{"formula": "monoclinic LiGaBr4", "sg": "P2_1/c, No. 14", "case": "free holes", "xc": "HSE06 with spin–orbit coupling", "Seebeck coefficient at 900 K (doping 1e+18 per cm³) [μV/K]": 756, "Seebeck coefficient at 900 K (doping 1e+19 per cm³) [μV/K]": 557, "Seebeck coefficient at 900 K (doping 1e+20 per cm³) [μV/K]": 360, "Seebeck coefficient at 900 K (doping 1e+21 per cm³) [μV/K]": 166}
{"formula": "Rh(111) on Na2O(111) (antifluorite structure)", "xc": "r2SCAN+rVV10", "remark": "this method failed a lab check: a work of adhesion's change between two substrates", "work of separation [J/m²]": 0.73, "work of adhesion (at most twice the metal's surface energy) [J/m²]": 0.73, "contact angle [degrees]": 137}
{"formula": "Ni3Ge2", "sg": "Pmma", "case": "neutral Ni vacancy, site 2e at 0.25 0 0.33, Ni-rich", "xc": "r2SCAN", "defect formation energy [eV]": 0.40}
{"formula": "monoclinic Sr2SiTe2S2", "sg": "P2_1/m, No. 11", "xc": "r2SCAN and r2SCAN+rVV10", "electronic permittivity": 5.81, "ionic permittivity": 6.63, "refractive index": 2.41, "birefringence": 0.154, "reflectance below the gap": 0.171, "electronic polarisability [Å³ per formula unit]": 29.1}
{"formula": "tetragonal AgGaSe2", "sg": "P-4m2, No. 115", "xc": "r2SCAN with spin–orbit coupling", "r2SCAN gap with the coupling [eV]": 0.33, "experimental value": "AgGaSe2 (chalcopyrite, I-42d): band gap 1.85 eV"}
{"formula": "tetragonal ZnInGaTe4", "sg": "I-4, No. 82", "xc": "r2SCAN+rVV10", "shear modulus [GPa]": 19.2, "Young's modulus [GPa]": 48.3, "Poisson ratio": 0.26, "density [g/cm³]": 5.64, "hydrostatic bulk modulus [GPa]": 33.6, "universal anisotropy index": 0.89}
{"formula": "orthorhombic MgTa2O6", "sg": "Pbcn, No. 60", "case": "absolute temperature 600 K", "xc": "r2SCAN", "lattice thermal conductivity within one 100 nm grain (a) [W/(m K)]": 2.2, "lattice thermal conductivity within one 100 nm grain (b) [W/(m K)]": 2.4, "lattice thermal conductivity within one 100 nm grain (c) [W/(m K)]": 3.7}
{"formula": "YVO4", "sg": "I41/amd", "xc": "r2SCAN", "band edge's slope at 300 K (conduction edge at a fixed lattice) [meV/K]": -0.14, "band edge's zero point shift (conduction edge at a fixed lattice) [meV]": -186, "band edge's shift at 300 K (conduction edge at a fixed lattice) [meV]": -203}